compound, symmetry, functional, result
As3LuZn3, P63/mmc, r²SCAN, r2SCAN gap without the coupling 0.47 eV
C15 CaNi2, -, r²SCAN, mean on site force constant (Ca) 93 N/m; mean on site force constant (Ni) 95 N/m